Simulation summary

r²SCAN run on Ni2SiP (Pnma) finished: unit-cell volume (16 atoms) = 197.8 Å³
r²SCAN run on Mn3Fe5 (Cmmm) finished: unit-cell volume = 197.4 Å³, number of atoms in the cell = 16, volume per atom = 12.34 Å³
r²SCAN run on BaCuF4 (R-3) finished: unit-cell volume (hexagonal axes) = 861.3 Å³, number of formula units Z = 9
r²SCAN run on YAl2N3 (P3m1) finished: unit-cell volume = 76.80 Å³, number of formula units Z = 1